DFT results

formula; space group; theory; volume-normalized absorption cross section of a small nanosphere in water (400–700 nm) [μm²/μm³]; volume-normalized absorption cross section of a small nanosphere in water (700–1350 nm) [μm²/μm³]
InGa6Al; #123; r2SCAN; 2.1; 0.72
YNi3Zn9; C2/m; r2SCAN; 17; 4.8
PdSbSe3; #11; r²SCAN+rVV10; 15; 5.8
SrYZn4; P6/mmm; r2SCAN; 24; 5.2
Ta5NbMo4; #123; r2SCAN; 13; 4.4
ScIr7; #225; r2SCAN; 10; 2.3
BaAu2Ga; #62; r2SCAN; 20; 5.6
Zr2PtSi2; #12; r2SCAN; 13; 4.9
Ta4Al5; #139; r2SCAN; 12; 4.9
Ba2AgGa3; #69; r2SCAN; 25; 6.1
LaCo2Ga; #166; r2SCAN; 19; 5.5
In5Ga2Bi5; #12; r²SCAN+rVV10; 10; 2.1
RhPt7B3; #8; r2SCAN; 17; 4.4
BaPt2In2; P4/nmm; r2SCAN; 27; 5.3
La8SnBi4Te3; #166; r²SCAN+rVV10; 11; 6.1
Nb2PtBe2; #127; r2SCAN; 11; 4.0
RuIrCu; #129; r2SCAN; 7.6; 2.4
Ti4AuC2Bi; #187; r2SCAN; 15; 5.5
AcRuIrGe2; #119; r2SCAN; 15; 7.3
G-phase Zr6Ni16Ge7; -; r2SCAN; 15; 5.6
BaIrZn2; #63; r2SCAN; 18; 6.8
Pr3Pt4; R-3; r2SCAN; 14; 4.9
BaCaAu4; #191; r2SCAN; 24; 12
LaIr2SnP; #129; r2SCAN; 12; 5.3
RhPd2Sn4; #12; r2SCAN; 15; 4.2
Ba2Pt6GeSb; #166; r2SCAN; 17; 6.8
LuFe4Al8; I4/mmm; r2SCAN; 15; 5.5
La2Mg2Rh4B; #139; r2SCAN; 16; 5.9
Ag2Ta3TeS6; Amm2; r2SCAN; 8.7; 2.0
Sc4MgRu2Ga; #166; r2SCAN; 13; 7.1
BaLa2NbN4; #63; r2SCAN; 4.4; 17
Hf3Pd2Si4; #12; r2SCAN; 14; 4.9